According to r²SCAN+D3(BJ), HfTiSe4 (P2/m) (+2% biaxial strain in the (100) plane, other dimensions held) has a lowest Γ-point phonon frequency excluding acoustic modes (imaginary reported as negative) of -49.57 1/cm.
At the r²SCAN and r²SCAN+rVV10 level, MoSSe₃W (P6̄m2, #187) (remark: signs depend on the cell's orientation) shows a lattice contribution to the linear electro-optic coefficient r22 of -0.03 pm/V.